Computed values

Li2HPS4 [P1] was studied in r²SCAN, where its cell volume equals 150.7 Å³ and its number of atoms in the cell equals 8.
Within optB88-vdW, Zn2BC2 [I4/mmm] is found to have a volume of the unit cell of 109.4 Å³ and a number of atoms in the cell of 10.